Ca2TaWN5 (space group Cmc21) / r2SCAN meta-GGA / excess energy of the non-polar reference phase over the polar crystal: 335 meV per atom